Computed values

compound	functional	zero-point renormalization of the band gap [meV]	zero-point plus thermal correction to the bandgap at room temperature [meV]	Eg temp. coefficient (near 300 K) [meV/K]
α-MgLiP	PBEsol's harmonic phonons, and in part a learned potential's expansion of a structure that it relaxed and DFT didn't	-85	-121	-0.222